DFT results

[r²SCAN, from the elastic constants] orthorhombic lanthanum bismuth oxide (La3BiO6) (Cmcm, #63): polycrystalline longitudinal sound velocity = 4.27 km s⁻¹, transverse elastic wave velocity vt of the polycrystalline material = 2.35 km s⁻¹, θD from the elastic constants Cij = 288 K
[r²SCAN, from the elastic constants] monoclinic Ta2PaB3O12 (C2/c, #15): polycrystalline longitudinal sound velocity = 7.47 km s⁻¹, transverse elastic wave velocity vt of the polycrystalline material = 4.07 km s⁻¹, θD from the elastic constants Cij = 629 K